DFT results

According to r²SCAN+rVV10, Cs<sub>2</sub>SiSe<sub>3</sub> (space group C2/m) has an elastic constant (C46) of 0.6 GPa.